DFT results

| Compound | Space group | Case | Functional | Result |
|---|---|---|---|---|
| Bi3 Cl1 S2 Se2 | #12 | - | HSE06 | computed bandgap energy 0.87 eV |
| Ce1 Ir2 Si1 | #141 | - | r²SCAN | absorption cross section per unit volume of a small sphere in water from 400 to 700 nm 12 μm²/μm³; absorption cross section per unit volume of a small sphere in water from 700 to 1350 nm 3.9 μm²/μm³ |
| Co1 In1 Mn2 N1 | #123 | - | WC | electronic DOS in a window of about ±0.2 eV centered on the Fermi energy 0.915 states/eV per atom; spin polarisation near the Fermi level -16.31 %; maximum site-projected spin moment 1.512 μB |
| C6H13N15O5 | P-1 | - | r2SCAN+rVV10 | hole effective mass at 15° from the b axis 9.5 m0; hole eff. mass (18° from bc-plane normal) 28 m0 |
| Y3Ag | Immm | - | r²SCAN | wavelength of the reflectance dip 570 nm; R_min at the reflectivity dip 47 % |
| Ca2 Ga3 Sr2 | #12 | - | r²SCAN | interband imaginary permittivity ε″ at 0.5 eV 44; interband imaginary permittivity ε″ at 0.75 eV 34; interband imaginary permittivity ε″ at 1 eV 28; interband imaginary permittivity ε″ at 1.25 eV 22; interband imaginary permittivity ε″ at 1.5 eV 18; interband imaginary permittivity ε″ at 2 eV 13 |
| Ge3 Hf2 Ni2 Si1 | #38 | - | PET-OMat-S (machine-learned potential) | volume 15.7 Å³ per atom |
| Bi3 Sb1 Te6(010) | #11 | 4.3 Å film | HSE06 | computed bandgap energy 1.68 eV |